Simulation summary

compound	symmetry	system	functional	⟨δ⟩ relative to InSb [mm/s]
tetragonal Ba₂PdPt₄Sb₃	P-4m2, No. 115	Mössbauer signal from 121Sb nuclei	DFT (r2SCAN)	1.14